Formula  Symmetry  Theory  Result
tetragonal BaYNO  P4/mmm, No. 123  SevenNet-0 (machine-learned potential)  unit-cell volume 74.43 Å³; number of atoms in the cell 4
Mg6SiSn2  Immm  TPSS  cell volume V 442.6 Å³; number of atoms in the cell 18; volume per atom 24.59 Å³
cubic Ag₃SO₄F  P4̄3m, No. 215  r2SCAN meta-GGA  unit cell volume 124.1 Å³; number of atoms in the cell 9; volume per atom 13.79 Å³
monoclinic CuInS₂  C2/m, No. 12  DFT (PBE)  unit cell volume (Z = 2) 146.3 Å³